Calculated properties

* HfZrIr [I4mm]: r²SCAN magnetic moment per formula unit 0.00 μB
* orthorhombic Ho2Ir2Zn [Immm]: r²SCAN (remark: 4f moments left out) magnetic moment 0.00 μB/formula unit
* SrCuMnSe3 [Cmcm]: r²SCAN total magnetic moment per formula unit 4.02 μB
* Li2AlF5 [P-3]: r²SCAN net moment per formula unit 0.00 μB
* tetragonal Hf4NiP [P4/mcc]: PBE net magnetic moment 0.00 μB per formula unit
* rhombohedral Al13Mn6Pd7 [R-3]: PBE (remark: another spin order may be lower) total spin moment 16.80 μB per formula unit
* tetragonal Cd8Cu16Sn7Te32Zr [I-42m]: r²SCAN+rVV10 magnetic moment 0.00 μB per formula unit
* Cd2SbI [Pna21]: r²SCAN+rVV10 magnetic moment 0.00 μB per formula unit